Calculations on hexagonal WSe2(0001) with an orthorhombic NiGe(001) overlayer with r2SCAN+rVV10 (remark: this method failed a lab check: work of separation) yield an interfacial work of separation of 0.42 J m⁻². Calculations on F-43m AlP(111)A on Fm-3m Na2O(111) with r2SCAN+rVV10 yield an interfacial work of separation of 1.88 J m⁻², a minimum atom–atom distance between film and substrate of 1.87 Å and an interfacial dipole shift of 4.27 eV.